First-principles data

Within r2SCAN, RhNbGe (No. 187) is found to have an average interband ε₂ between 800 and 2500 nm of 31.
IrScB₄ (No. 55) was studied in r2SCAN, where its average interband ε₂ between 800 and 2500 nm equals 23.
Within r2SCAN, PdNi₈ (No. 139) is found to have an average interband ε₂ between 800 and 2500 nm of 34.
Al₉Ir₂Ca (No. 141) was studied in r2SCAN, where its average interband ε₂ between 800 and 2500 nm equals 39.
Within r2SCAN, Mg3Pd2Ag2 (C2/m) is found to have an average interband ε₂ between 800 and 2500 nm of 33.
Within r2SCAN, Al₈Zn₂Cu₃ (No. 65) is found to have an average interband ε₂ between 800 and 2500 nm of 37.
Within r2SCAN, AuCa₃Si₃ (No. 12) is found to have an average interband ε₂ between 800 and 2500 nm of 11.
Sc4GeAsSe2 (P2/m) was studied in r2SCAN, where its average interband ε₂ between 800 and 2500 nm equals 4.7.
Within r2SCAN, Al₄Ni₂LuLa (No. 38) is found to have an average interband ε₂ between 800 and 2500 nm of 29.
PbIr2O6 (P-31m) was studied in r2SCAN, where its average interband ε₂ between 800 and 2500 nm equals 19.
Within r2SCAN, Al₃Ag₇ (No. 6) is found to have an average interband ε₂ between 800 and 2500 nm of 41.
Au₄PtMg (No. 15) was studied in r2SCAN, where its average interband ε₂ between 800 and 2500 nm equals 30.